Calculated properties

Compound & Space group & System & Functional & Formation energy of a close antisite pair [eV] \\
\hline
TlGdSe2 & R-3m & Gd and Tl on each other's sites, charge: 0 & r2SCAN+rVV10 & 1.89 \\